Formula	Symmetry	Method	Reflectivity (450 nm) [%]	Reflectivity (550 nm) [%]	Reflectivity (633 nm) [%]	Reflectivity (650 nm) [%]
Sc3ZrN4	Cmmm	DFT (r2SCAN)	24	11	2	1
Mg3Ag4Al2	C2/m	DFT (r2SCAN)	76	73	71	70
ScNbGaC	P-6m2	DFT (r2SCAN)	47	50	55	56
SrPt2GaGe	P4/nmm	DFT (r2SCAN)	49	67	68	69
Y3ScAu2	Pmc21	DFT (r2SCAN)	44	50	53	53
TiCoZnAl	F-43m	DFT (r2SCAN)	49	53	51	51
Mg2Pd6P	Immm	DFT (r2SCAN)	46	47	58	60
Pd2AuAl2	Cmc21	DFT (r2SCAN)	46	49	58	59
AgZn2	C2/m	DFT (r2SCAN)	70	63	66	68
YbCu2Ge2	I4/mmm	DFT (r2SCAN)	40	45	44	44
SrAgGa	P-6m2	DFT (r2SCAN)	62	61	66	69
Pd3Au	I4/mmm	DFT (r2SCAN)	60	66	69	70
NbPt5Al4	Pmmm	DFT (r2SCAN)	48	55	63	63
Ba3Ir2Si4	C2/m	DFT (r2SCAN)	35	37	39	41
Sr2Au6Ga3	R-3c	DFT (r2SCAN)	56	61	64	63
Sc2Hf2Sn2N	I4/mmm	DFT (r2SCAN)	45	49	46	45